Calculated properties

Compound & Space group & System & Method & Result \\
\hline
TiSSe & - & nanosheet, 2L, θ = 180°, S atop Ti & DFT (LDA) & average DOS within approximately ±0.2 eV of the Fermi level 0.276 states/eV per atom \\
monoclinic KTcO(PO$_4$) & C2/c, no. 15 & - & DFT (r2SCAN) & D$_{calc}$ 4.11 g/cm3; cohesive energy of the solid 5.21 eV per atom \\
tetragonal MgFeGe & P4/nmm, no. 129 & - & DFT (r2SCAN) & total magnetic moment per atom 0.84 μB/atom \\
tetragonal Nb$_3$Re & P4/mmm, no. 123 & - & phonons alone in PBEsol, at 300 K & electronic mean free path ℓ at T = 300 K 14.2 nm \\
monoclinic CsSbAsF$_7$ & Cm, no. 8 & - & DFT (r2SCAN) & cell volume per atom 19.9 Å3/atom \\
Cs2Tl3I6Br & P4mm & - & r²SCAN+rVV10 & formation energy -0.98 eV per atom \\
hexagonal NaZn$_4$Sb$_3$ & P6$_3$/mmc, no. 194 & - & r²SCAN+rVV10 & formation energy -0.16 eV per atom \\
3R-MoSSe & R3m, no. 160 & nanosheet, 1-layer-thick film & MACE-MPA-0+D3(BJ) (machine-learned potential) & cleavage energy 0.55 J/m2 \\
monoclinic BaTe$_2$O$_7$ & P2/c, no. 13 & - & DFT (r2SCAN) & total magnetic moment per atom 0.00 μB/atom \\
tetragonal BaMn$_2$Ge$_2$ & I4/mmm, no. 139 & - & r²SCAN+rVV10 & total magnetic moment per atom 0.00 μB/atom \\
tetragonal Sr$_3$Rh$_2$O$_7$ & I4/mmm, no. 139 & - & DFT (r2SCAN) & cell volume per atom 13.1 Å3/atom \\
rhombohedral MgHfH$_4$ & R$\bar{3}$m, no. 166 & - & DFT (r2SCAN) & formation energy -0.40 eV per atom \\